calcium manganese cobalt germanide (CaMnCoGe2) [I-4m2] was studied in r2SCAN, where its volume of the conventional unit cell equals 173.3 Å³ and its number of atoms in the cell equals 10. ordered Hf0.5Zr0.25Ti0.25O2 [Cm] was studied in PET-OMat-S (machine-learned potential), where its unit-cell volume equals 328.0 Å³, its number of atoms in the cell equals 24 and its volume per atom equals 13.66 Å³. the Y-Zn compound YZn2 [Imma] was studied in r2SCAN, where its conventional cell volume equals 236.6 Å³ and its number of atoms in the cell equals 12. strontium magnesium palladium silicide (SrMgPdSi2) [I-4m2] was studied in HSE06, where its cell volume equals 197.4 Å³ and its number of atoms in the cell equals 10. lead titanium oxide (PbTi4O9) [C2] was studied in MACE-MPA-0 (machine-learned potential), where its unit cell volume (28 atoms) equals 401.9 Å³. gallium aluminum phosphide (GaAl4P5) [R3m] was studied in GFN1-xTB (tight binding), where its volume of the unit cell (hexagonal axes) equals 649.0 Å³ and its number of formula units Z equals 3. Within PBEsol, VN (vanadium nitride) [P6_3/mmc] is found to have a unit cell volume of 33.26 Å³, a number of atoms in the cell of 4 and a volume per atom of 8.315 Å³. Fe2TiO4 (iron orthotitanate) [Imma] was studied in PET-OMATPES (a learned potential that was trained on r2SCAN), at its own relaxed structure and not DFT's (remark: in space group Pnma), where its unit cell volume (Z = 4) equals 304.4 Å³. the La-Cu-Be compound LaCu12Be [Fm-3c] was studied in r2SCAN+rVV10, where its unit cell volume equals 1457 Å³ and its number of formula units Z equals 8. Within r2SCAN, strontium rhodium gallium antimonide (Sr2Rh4GaSb3) [P-4m2] is found to have a cell volume (10 atoms) of 212.0 Å³ and a volume per atom of 21.20 Å³. Within PBE0, MgSc2ZrN4 [I-42m] is found to have a unit cell volume (Z = 2) of 229.1 Å³ and a volume per atom of 14.32 Å³. Within r2SCAN, Sr2AuO2F [R-3m] is found to have a unit cell volume (hexagonal axes) of 345.2 Å³ and a number of atoms in the cell of 18. the Au-Ag-In-Bi compound AuAg7InBi [Pm] was studied in MACE-MPA-0 (machine-learned potential), where its unit cell volume equals 207.3 Å³ and its number of atoms in the cell equals 10. manganese cobalt palladium germanide (Mn2CoPdGe2) [P-6m2] was studied in PBEsol, where its volume of the unit cell (6 atoms) equals 77.85 Å³. RuTeSe [P213] was studied in r2SCAN, where its volume of the conventional unit cell equals 240.0 Å³ and its number of atoms in the cell equals 12. HfN (hafnium nitride) [P6_3/mmc] was studied in PBE, where its unit cell volume (Z = 2) equals 48.52 Å³. lithium chromium manganese phosphide (Li4CrMn2P3) [P4/nmm] was studied in r2SCAN, where its unit cell volume equals 299.8 Å³ and its number of formula units Z equals 2. ordered Cd0.25Hg0.75S0.5Te0.5 [R3m] was studied in MACE-MPA-0 (machine-learned potential), where its unit cell volume (hexagonal axes) equals 768.4 Å³ and its number of atoms in the cell equals 24. Within r2SCAN, SiOS [R-3] is found to have a unit-cell volume (hexagonal axes) of 1045 Å³ and a number of formula units Z of 18. Within r2SCAN+rVV10, lanthanum silver antimonide (LaAgSb2) [P4/nmm] is found to have a cell volume V (Z = 2) of 211.3 Å³. the Hf-Ta-Cr compound HfTaCr4 [F-43m] was studied in r2SCAN, where its conventional cell volume equals 338.6 Å³ and its number of formula units Z equals 4. CoAu3 [Pm-3m] was studied in PBEsol (remark: not the ground state), where its cell volume (Z = 1) equals 62.27 Å³. cobalt nickel boride (Co3NiB4) [Pm] was studied in r2SCAN, where its unit cell volume equals 61.20 Å³ and its number of atoms in the cell equals 8. Na2Se (sodium selenide) [P6_3/mmc] was studied in r2SCAN, where its unit cell volume (6 atoms) equals 134.8 Å³ and its volume per atom equals 22.47 Å³. 2H-zinc sulfide was studied in LDA, where its unit cell volume equals 76.18 Å³ and its number of formula units Z equals 2. Within r2SCAN, the Mg-Ni-Pd compound Mg4NiPd2 [R-3m] is found to have a unit cell volume (hexagonal axes) of 359.5 Å³, a number of atoms in the cell of 21 and a volume per atom of 17.12 Å³. Ge4SSeTe2 [R3m] was studied in PBEsol, where its unit cell volume (hexagonal axes) equals 644.2 Å³ and its number of formula units Z equals 3. the Ca-Cu compound CaCu [Pm-3m] was studied in PBEsol, where its cell volume V (2 atoms) equals 42.58 Å³ and its volume per atom equals 21.29 Å³. the Rh-Ir compound RhIr5 [P4/mmm] was studied in r2SCAN, where its cell volume (Z = 1) equals 84.72 Å³ and its volume per atom equals 14.12 Å³. gold mercury arsenide (Au2HgAs2) [Cmcm] was studied in r2SCAN+rVV10, where its unit-cell volume equals 481.4 Å³, its number of atoms in the cell equals 20 and its volume per atom equals 24.07 Å³. ilmenite zinc metastannate was studied in PBE, where its unit-cell volume (hexagonal axes, 30 atoms) equals 354.8 Å³ and its volume per atom equals 11.83 Å³. Within HSE06, cadmium manganese selenide (Cd2MnSe3) [P6_3mc] (remark: not the ground state) is found to have a cell volume (Z = 2) of 336.9 Å³.